Crystal	Space group	Case	lab value	Functional	Remark	Result
Gd2Ge2O7	P1	-	-	DFT (r2SCAN)	-	effective electron mass along a direction 28° from [010] 0.56 mₑ; m<sub>n</sub>* at 28° to the bc-plane normal 0.57 mₑ; conduction-band effective mass normal to the (001) plane 1.1 mₑ
tetragonal PdRb3H5	P4/mbm	rubidium-site potassium, 4h site at (0.18, 0.68, 0.5)	-	hybrid DFT (HSE06)	-	(2+/0) CTL above the VBM 1.19 eV; (2+/0) CTL below the CBM 2.62 eV
Y<sub>4</sub>C<sub>2</sub>SbAs	P-6m2	-	-	optB88-vdW	-	formation energy -0.84 eV/atom
Ba3PdP4	Immm	-	-	r2SCAN+rVV10	-	formation energy -1.07 eV/atom
Ba<sub>2</sub>PN<sub>3</sub>	P-1	-	-	DFT (r2SCAN)	-	formation energy -1.11 eV/atom
GaGeS	R-3m	-	-	r2SCAN + spin-orbit coupling	-	spin splitting ΔE<sub>VB</sub> 0.00 meV; k-linear spin-splitting coefficient of the valence band 0.00 eV Å; conduction-electron spin splitting 0.00 meV; k-linear conduction-band spin-splitting coefficient 0.00 eV Å
LaMgPd<sub>2</sub>Si<sub>2</sub>	P-3m1	-	-	DFT (r2SCAN)	-	CIELAB lightness 69; redness (a*) 2; CIELAB yellow-blue coordinate b* 3; metric chroma C*<sub>ab</sub> 3
crystalline VN on an a-Al<sub>2</sub>O<sub>3</sub> substrate, with 4.5 interfacial O atoms per nm²	-	-	-	r2SCAN with HSE06 band edges	a learned potential made the glass; doubtful	Schottky barrier Φ<sub>p</sub> 2.694 eV
ordered Mg<sub>0.5</sub>Zn<sub>0.5</sub>Te	P-4m2	-	-	r2SCAN+rVV10	-	m<sub>e</sub>* 0.18 mₑ
B3 BeS	-	-2% uniaxial strain along [001]	-	PET-OMat-S (machine-learned potential)	-	lowest q = 0 optical phonon frequency ν<sub>opt</sub> (minus sign if imaginary) 562.6 1/cm
Ba<sub>9</sub>Pb<sub>3</sub>N<sub>2</sub>	P-3m1	-	-	DFT (r2SCAN)	-	volume per atom 37.3 Å³ per atom
La<sub>3</sub>RuTe<sub>2</sub>	I4/mmm	-	-	r2SCAN+rVV10	-	volume-normalized absorption cross section of a small nanosphere in water (400–700 nm) 7.4 μm²/μm³; volume-normalized absorption cross section of a small nanosphere in water (700–1350 nm) 9.8 μm²/μm³
Y3Ir2Ge3	Cmcm	(010) surface, ending in 2 Y over 2 Ge	-	DFT (r2SCAN)	-	surface energy σ 1.03 J m⁻²
C<sub>4</sub>H<sub>3</sub>CuI<sub>2</sub>N<sub>2</sub>	P2<sub>1</sub>/c	-	-	r2SCAN+rVV10 shifted to the HSE06 gap	-	static index of refraction (electronic only) 2.16; ion-clamped dielectric constant 4.68; optical constant n at 589 nm 2.82; birefringence Δn at long wavelengths 0.521; birefringence Δn at 589 nm 1.507; photon energy hν at the 1 per micron onset of direct absorption 2.07 eV
VW<sub>4</sub>Mo	P-3m1	-	-	DFT (r2SCAN)	-	Drude plasma frequency 6.71 eV; square root of the mean-square Fermi velocity 8.33 ×10⁵ m/s; product of electrical resistivity ρ and carrier mean free path λ 9.57 ×10⁻¹⁶ Ω m²; min. plasma freq. 6.32 eV; maximum plasma energy ħω_p 6.90 eV; best-axis ρλ 9.29 ×10⁻¹⁶ Ω m²
Ir<sub>2</sub>In<sub>2</sub>Ga	Immm	-	-	DFT (r2SCAN)	-	width of the photon-energy range with hyperbolic dispersion 0.00 eV; average interband contribution to Im(ε) in the 800–2500 nm range 39
CsRb<sub>2</sub>At<sub>3</sub>	P-3m1	-	-	r2SCAN+rVV10	-	m<sub>h</sub>* (ab plane) 2.2 mₑ; hole eff. mass (c direction) 2.5 mₑ
Sc<sub>2</sub>ZrAg	Imm2	-	-	DFT (r2SCAN)	-	Sc 3d partial density of states at the Fermi level per eV per Sc atom 0.60; Zr 4d partial density of states at the Fermi level per eV per Zr atom 1.17; Ag 4d partial density of states at the Fermi level per eV per Ag atom 0.077
CoSn	C2/m	-	CoSn (P6/mmm): formation enthalpy = -7 kcal/mol (298 K)	DFT (r2SCAN)	-	formation energy 0.09 eV/atom
CsKNaH<sub>3</sub>	P2<sub>1</sub>/m	-	-	DFT (r2SCAN)	-	electron occupation of the 5p subshell per cesium atom 6.0; band center ε_5p − E<sub>VBM</sub> of occupied Cs states -8.35 eV; electron occupation of the 3p subshell per potassium atom 6.0; band center ε_3p − E<sub>VBM</sub> of occupied K states -13.25 eV; electron occupation of the 1s subshell per hydrogen atom 1.6; band center ε_1s − E<sub>VBM</sub> of occupied H states -0.76 eV
BaPt2S3	P41212	interstitial S, in the growth that favours it most	-	r2SCAN with HSE06 band edges	further charges may be stable	defect formation energy E^f for a mid-gap Fermi level 1.25 eV
KCuZrSe3	Cmcm	Cu on K's site, in the growth that favours it most	-	r2SCAN with HSE06 band edges	-	formation energy in the 0 charge state with the Fermi level at the valence band maximum 0.51 eV
CaLaCu2	Fm-3m	-	-	DFT (r2SCAN)	-	electronic DOS at the Fermi energy 0.71 per eV per atom
In0.5625Al0.4375As0.4375Sb0.5625/In0.1875Al0.8125As0.4375Sb0.5625 on InAs(001)	-	-	-	HSE06 + spin-orbit coupling	-	valence band offset E<sub>v</sub>(first layer) − E<sub>v</sub>(second layer) 0.184 eV; computed band gap of the first layer 0.880 eV